Simulation summary

When Sc6RhZn2 in Immm is calculated with r2SCAN, the hull distance is 55 meV per atom, the cohesive energy per atom is 4.00 eV/atom, the N(E_F) is 0.73 per eV per atom, the bare electronic specific heat coefficient γ is 15.48 mJ/(mol K²) and the ρ_calc is 4.57 g/cm^3.
In the lab, Mg2Pb (Fm-3m) shows a heat capacity of 72.43 J/(mol K) (300 K). When Mg2Pb in Fm-3m is calculated with r2SCAN, the isochoric heat capacity C_V at T = 50 K is 25.5 J/(mol K), the isochoric heat capacity C_V at T = 100 K is 50.1 J/(mol K), the isochoric heat capacity C_V at T = 200 K is 66.9 J/(mol K), the isochoric heat capacity C_V at T = 298 K is 71.1 J/(mol K), the isochoric heat capacity C_V at T = 600 K is 73.8 J/(mol K) and the isochoric heat capacity C_V at T = 1000 K is 74.4 J/(mol K).
We ran r2SCAN on Ti3Ta3Sn2 in Pmm2 and found that its hull distance is 72 meV per atom, its cohesive energy per atom is 5.74 eV/atom, its N(E_F) is 0.80 per eV per atom, its bare electronic specific heat coefficient γ is 15.12 mJ/(mol K²), its ρ_calc is 10.45 g/cm^3 and its ΔH_f (incl. SOC) is -0.186 eV/atom.
We ran r2SCAN on Sr4Sn2N in I41/amd and found that its hull distance is 81 meV per atom, its cohesive energy per atom is 3.37 eV/atom, its N(E_F) is 0.36 per eV per atom, its bare electronic specific heat coefficient γ is 5.88 mJ/(mol K²), its ρ_calc is 4.84 g/cm^3 and its ΔH_f (incl. SOC) is -0.729 eV/atom.